Calculated properties

Task: estimate the DFT-LDA result for TiMg₆O₈ [Fm3̄m] (+2% strain applied along the [001] axis).
Answer: computed direct gap Eg,dir 3.656 eV